First-principles data

According to PET-MAD-S 1.6 (machine-learned potential), BiFr₄AsP₄ (Fmm2, #42) (remark: doubtful: the cell and its end members may not have kept one structure) has an enthalpy of mixing ΔH_mix from the Fmmm end members Fr₂AsP₂ and Fr₂BiP₂ of -2.542 meV/atom.